Computed values

## Ir$_{2}$La$_{5}$Ru in Cm
r2SCAN results
average volume per atom: 31.5 A^3/atom

## Br$_{4}$ClInK$_{4}$ in I4/m
r2SCAN+rVV10 results
occupied Br 4p band center relative to the valence band maximum: -2.19 eV
per-atom electron population of the occupied Cl(3p) states: 5.7
occupied Cl 3p band center relative to the valence band maximum: -2.58 eV

## La2YMg6 in P6/mmm, (10-10) surface, ending in LaMg2 over YMg2
r2SCAN results
work function φ: 3.46 eV

## Al$_{2}$InP$_{3}$ in I-4m2
GFN1-xTB (tight binding) results
lowest Γ-point phonon frequency excluding acoustic modes (imaginary reported as negative): 70.59 cm^-1